[DFT (PBE)] PbHfO3 (space group I4/m): unit cell volume (Z = 8) = 711.8 Å³, volume per atom = 17.79 Å³
[PBEsol+D3] AlGaAs2 (space group Cm): unit cell volume = 366.0 Å³, number of formula units Z = 4